- Bi2ErO4Cl [P4/mmm]: r2SCAN (remark: 4f levels left out) calculated smallest direct band-gap energy Eg,dir 2.16 eV, calculated Eg^SOC 1.76 eV, calculated lowest direct energy gap with spin–orbit effects 2.01 eV
- AgHg2O5N [Pnma]: HSE06 calculated smallest direct band-gap energy Eg,dir 1.99 eV, calculated Eg^SOC 1.96 eV, calculated lowest direct energy gap with spin–orbit effects 1.99 eV
- SnCa3Te4 [P4/mmm]: HSE06 calculated smallest direct band-gap energy Eg,dir 1.00 eV, calculated Eg^SOC 0.87 eV
- Bi2GaLiRb2 [Ibam]: r²SCAN+rVV10 calculated smallest direct band-gap energy Eg,dir 0.56 eV, calculated Eg^SOC 0.05 eV
- Be2ZnTe3 [Imm2]: HSE06+D3 calculated smallest direct band-gap energy Eg,dir 2.77 eV, mass density 5.57 g/cm^3, ΔE vs. competing phases 13 meV per atom
- SnBa3O5 [I4/mcm]: r2SCAN calculated smallest direct band-gap energy Eg,dir 1.95 eV, calculated Eg^SOC 1.94 eV
- In3LiCl6 [Fm-3m]: HSE06 calculated smallest direct band-gap energy Eg,dir 4.39 eV, calculated Eg^SOC 3.52 eV
- LiMnPO4 [Cmcm]: HSE06 calculated smallest direct band-gap energy Eg,dir 5.54 eV
- C37H28O4 [I-4]: HSE06 calculated smallest direct band-gap energy Eg,dir 4.32 eV, calculated Eg^SOC 4.29 eV
- MoY2O5 [P4/m]: HSE06 calculated smallest direct band-gap energy Eg,dir 1.73 eV, mass density 5.62 g/cm^3, ΔE vs. competing phases 22 meV per atom
- C30H24CoN4O8 [P-1]: HSE06 calculated smallest direct band-gap energy Eg,dir 3.31 eV
- garnet Sm3Li3Te2O12: HSE06 (remark: 4f levels left out) calculated smallest direct band-gap energy Eg,dir 5.46 eV, calculated Eg^SOC 5.46 eV